Computed values

| Compound | Symmetry | Method | Result |
|---|---|---|---|
| In$_{2}$CrF$_{6}$ | C2/m | r2SCAN+U+rVV10 | E_above_hull 49 meV per atom; Fermi-level density of states 0.05 per eV per atom; γ$_{band}$ 0.99 mJ/(mol K²); crystal density 5.09 g/cm3 |
| Cu$_{2}$HgGeTe$_{2}$Se$_{2}$ | Fmm2 | r2SCAN+rVV10 | E_above_hull 29 meV per atom; cohesive energy of the solid 3.12 eV/atom; Fermi-level density of states 0.03 per eV per atom; γ$_{band}$ 0.64 mJ/(mol K²); crystal density 6.62 g/cm3; formation energy E$_{f}$ calculated with spin–orbit coupling (SOC) -0.188 eV/atom |
| ScZrCo | Cm | r²SCAN | E_above_hull 120 meV per atom; cohesive energy of the solid 4.93 eV/atom; Fermi-level density of states 0.86 per eV per atom; γ$_{band}$ 6.09 mJ/(mol K²); crystal density 5.64 g/cm3 |
| Sc$_{12}$MgAl$_{3}$ | P4/mmm | r²SCAN | E_above_hull 42 meV per atom; cohesive energy of the solid 3.99 eV/atom; Fermi-level density of states 0.85 per eV per atom; γ$_{band}$ 32.2 mJ/(mol K²); crystal density 2.97 g/cm3 |
| CuNiRhS$_{4}$ | Imma | r²SCAN | E_above_hull 0.0 meV per atom; cohesive energy of the solid 4.20 eV/atom; Fermi-level density of states 0.31 per eV per atom; γ$_{band}$ 5.11 mJ/(mol K²); crystal density 5.18 g/cm3 |
| Ti3Ir2Sn3 | P-62m | r²SCAN | E_above_hull 79 meV per atom; cohesive energy of the solid 5.32 eV/atom; Fermi-level density of states 0.57 per eV per atom; γ$_{band}$ 10.80 mJ/(mol K²); crystal density 10.29 g/cm3; formation energy E$_{f}$ calculated with spin–orbit coupling (SOC) -0.551 eV/atom |
| Cr$_{4}$GeTe$_{8}$ | F-43m | r2SCAN+rVV10 | E_above_hull 39 meV per atom; cohesive energy of the solid 3.35 eV/atom; Fermi-level density of states 0.27 per eV per atom; γ$_{band}$ 8.2 mJ/(mol K²); crystal density 6.01 g/cm3; formation energy E$_{f}$ calculated with spin–orbit coupling (SOC) -0.340 eV/atom |
| NiSbAs | P2/m | r²SCAN | E_above_hull 61 meV per atom; cohesive energy of the solid 3.53 eV/atom; Fermi-level density of states 0.39 per eV per atom; γ$_{band}$ 2.73 mJ/(mol K²); crystal density 7.55 g/cm3; formation energy E$_{f}$ calculated with spin–orbit coupling (SOC) -0.175 eV/atom |
| HfNb$_{4}$Ir$_{5}$ | P4/mmm | r²SCAN | E_above_hull 51 meV per atom; cohesive energy of the solid 7.40 eV/atom; Fermi-level density of states 0.74 per eV per atom; γ$_{band}$ 17.4 mJ/(mol K²); crystal density 15.58 g/cm3; formation energy E$_{f}$ calculated with spin–orbit coupling (SOC) -0.630 eV/atom |
| SrLa3Ga2 | Pmc21 | r²SCAN | E_above_hull 40 meV per atom; cohesive energy of the solid 3.66 eV/atom; Fermi-level density of states 0.59 per eV per atom; γ$_{band}$ 8.40 mJ/(mol K²); crystal density 5.54 g/cm3 |
| Au3Bi5Sb | P31m | r2SCAN+rVV10 | E_above_hull 19 meV per atom; cohesive energy of the solid 2.99 eV/atom; Fermi-level density of states 0.47 per eV per atom; γ$_{band}$ 9.99 mJ/(mol K²); crystal density 11.83 g/cm3; formation energy E$_{f}$ calculated with spin–orbit coupling (SOC) 0.005 eV/atom |
| Ag3PuF8 | C2/m | r2SCAN+U | E_above_hull 20 meV per atom; Fermi-level density of states 0.46 per eV per atom; γ$_{band}$ 13.1 mJ/(mol K²); crystal density 6.93 g/cm3; Fermi-level DOS including spin-orbit effects 0.52 per eV per atom |
| Rh$_{6}$Be$_{5}$As | Cmmm | r²SCAN | E_above_hull 0.0 meV per atom; cohesive energy of the solid 5.19 eV/atom; Fermi-level density of states 0.22 per eV per atom; γ$_{band}$ 6.2 mJ/(mol K²); crystal density 9.16 g/cm3 |
| GdNi$_{12}$B$_{6}$ | R-3m | r²SCAN | E_above_hull 0.0 meV per atom; cohesive energy of the solid 5.50 eV/atom; Fermi-level density of states 0.47 per eV per atom; γ$_{band}$ 21.3 mJ/(mol K²); crystal density 8.18 g/cm3 |
| Ca3ZnGa3 | C2/m | r²SCAN | E_above_hull 15 meV per atom; cohesive energy of the solid 2.82 eV/atom; Fermi-level density of states 0.51 per eV per atom; γ$_{band}$ 8.47 mJ/(mol K²); crystal density 3.93 g/cm3 |
| Sm$_{2}$AlGe$_{3}$ | Pnma | r²SCAN | E_above_hull 5 meV per atom; Fermi-level density of states 0.40 per eV per atom; γ$_{band}$ 5.70 mJ/(mol K²); crystal density 6.85 g/cm3 |